Computed values

Sn3Ge4Si2C (space group Cm, monoclinic)
functional: GFN1-xTB (tight binding)
conventional cell volume (20 atoms): 441.5 Å³

Sc4FeGa3 (space group P4/mmm, tetragonal)
functional: PET-OMat-S (machine-learned potential)
cell volume V: 144.2 Å³
number of formula units Z: 1

CsNiWCl6 (space group Pmma)
functional: r²SCAN+U+rVV10
volume of the conventional unit cell (Z = 2): 520.7 Å³
volume per atom: 28.93 Å³

chalcopyrite magnesium germanium arsenide
functional: r²SCAN+rVV10
unit cell volume (16 atoms): 390.7 Å³
volume per atom: 24.42 Å³

C4Ge3Si3 (space group Imm2, orthorhombic)
functional: r²SCAN
unit-cell volume: 282.3 Å³
number of atoms in the cell: 20
volume per atom: 14.12 Å³

fluorite-type CoSi2 (space group Fm-3m)
functional: HSE
unit cell volume (Z = 4): 148.1 Å³

InAuP2 (space group P-4m2)
functional: PET-OMat-S (machine-learned potential)
cell volume: 92.93 Å³
number of atoms in the cell: 4

La5Zn (space group C2/m, monoclinic)
functional: r²SCAN
unit-cell volume (12 atoms): 413.0 Å³

Si2CO2 (space group Pnma, orthorhombic)
functional: r²SCAN+rVV10
unit cell volume (60 atoms): 675.0 Å³

FeMo2O7 (space group C2/c, monoclinic)
functional: r²SCAN+U
unit cell volume (Z = 4): 766.0 Å³

dinickel boride (space group I4/mcm, tetragonal)
functional: PET-OMAD-S (machine-learned potential)
cell volume (12 atoms): 101.9 Å³
volume per atom: 8.488 Å³

Zn3SnGeTe5 (space group R3m, rhombohedral)
functional: r²SCAN+rVV10
unit-cell volume (hexagonal axes): 870.9 Å³
number of atoms in the cell: 30
volume per atom: 29.03 Å³

Bi2NiHfO6 (space group P2_1/c, monoclinic)
functional: r²SCAN+U+rVV10
conventional cell volume (Z = 8): 1132 Å³
volume per atom: 14.15 Å³

KBa7Sc4Nb4O24 (space group P-43m, cubic)
functional: r²SCAN
conventional cell volume: 557.6 Å³
number of formula units Z: 1
volume per atom: 13.94 Å³

monoclinic gallium(III) sulfide
functional: PET-OMAD-S (machine-learned potential)
volume of the unit cell: 426.6 Å³
number of atoms in the cell: 20

Ga2Se2S3 (space group Cm, monoclinic)
functional: HSE
conventional cell volume: 331.5 Å³
number of atoms in the cell: 14